Simulation summary

## Ge2 Li1 [R-3m], ε_[0001] = +3%, uniaxial
hybrid DFT (HSE06) results
density of states within about 0.2 eV of the Fermi level: 0.262 states/eV per atom
mean Fermi velocity: 8.529 10⁵ m/s

## Fe3Co3Mn2 [Fmmm]
DFT (PBEsol) results
remark: doubtful
density of states within about 0.2 eV of the Fermi level: 1.089 states/eV per atom
spin polarisation near the Fermi level: -19.11 %
largest spin moment on one atom: 2.345 μB

## PtAu5 [Cmmm], -2.4% biaxial strain in the (100) plane
DFT (r2SCAN) results
density of states within about 0.2 eV of the Fermi level: 0.260 states/eV per atom
energy relative to the unstrained cell: 9.239 meV/atom
mean in-plane stress, positive in tension: -4.019 GPa

## Ga1 Ge2 Ir3 [P6/mmm], in the Co3GaGe2 lattice
HSE03 results
density of states within about 0.2 eV of the Fermi level: 0.311 states/eV per atom